Simulation summary

We ran SevenNet-0 (machine-learned potential) on Al3Zn [No. 139] and found that its lowest zone-center optical phonon frequency (negative if imaginary) is 96.37 cm⁻¹.

We ran DFT-r2SCAN on RuMgLa2Sr2O8 [No. 2] and found that its elastic constant C11 is 247 GPa, its elastic constant C12 is 92.3 GPa, its elastic constant C13 is 89.4 GPa, its elastic constant C22 is 238 GPa, its elastic constant C23 is 54.9 GPa and its elastic constant C33 is 246 GPa.

When an interstitial nitrogen atom (N(i)) in glassy Sc40O60 (mean of the individual site values) is calculated with DFT-HSE06 (remark: this method failed its lab check; a learned potential made the glass; often metastable), the (2−/0) transition level above the valence band is 2.99 eV and the (2−/0) transition level below the conduction band is 2.47 eV.

We ran r2SCAN with HSE06 band edges on sulfur on the nitrogen site (SN) in CrSr2N3 [No. 2] (Wyckoff 2i, at 0.13 0.35 0.74 in direct coordinates) and found that its ZPL (e⁻ capture at q = +1) is 1.06 eV, its relaxation energy for electron capture in charge state +1 is 0.38 eV, its mean phonon energy of the q → q − 1 electron-capture transition with q = +1 is 70 meV, its S (Huang–Rhys, lower bound) for e⁻ capture at q = +1 is 5.4, its classical CC-diagram barrier to nonradiative electron trapping by a defect of charge +1 is 0.31 eV and its vertical emission energy for radiative electron capture by the +1 state is 0.69 eV.

We ran DFT-r2SCAN on Mg5RhPt4 [P4/mmm] and found that its nearest-neighbour Mg–Rh distance is 2.67 angstrom and its nearest-neighbour Mg–Pt distance is 2.71 angstrom.

We ran DFT-r2SCAN on MgCu2-type Al2Eu and found that its Eu-site Vzz is -2.17 ×10²¹ V/m², its (Vxx − Vyy)/Vzz at the Eu site is 0.66, its absolute value of the nuclear quadrupole coupling constant of europium is 47.4 MHz, its Eu NQR frequency ν_NQR (highest line) is 13.3 MHz, its Al-site Vzz is 1.04 ×10²¹ V/m² and its (Vxx − Vyy)/Vzz at the Al site is 0.06.

We ran r2SCAN with HSE06 band edges on aluminum on the tin site (AlSn) in chalcopyrite SnBeAs2 [No. 122] (in the growth regime where the defect forms most readily) and found that its defect formation energy at mid-gap is -0.16 eV.

When Ir5NiLa8 [No. 82] is calculated with DFT-r2SCAN, the average volume per atom is 25.8 Å3/atom.

When Bi4Cu3Nd3 [No. 220] is calculated with DFT-r2SCAN, the formation energy per atom is -0.69 eV per atom.

When NpI3 [P63/m] is calculated with AM05+U, the total magnetic moment per atom is 1.00 μB per atom.

When the Co9NbTa2 (0001) surface [No. 166] (d_slab = 12.3 Å) is calculated with DFT-HSE06 (remark: doubtful), the work function φ is 5.00 eV.

We ran PET-OMat-S (machine-learned potential) on ordered InMo0.5W0.5N3 [No. 146] and found that its elastic constant C44 is 38.31 GPa, its Poisson's ratio νH in the Hill approximation is 0.343, its polycrystalline longitudinal sound velocity is 5.345 km s⁻¹, its transverse wave speed cT in a polycrystalline solid is 2.615 km s⁻¹ and its θD from elastic constants is 377.8 K.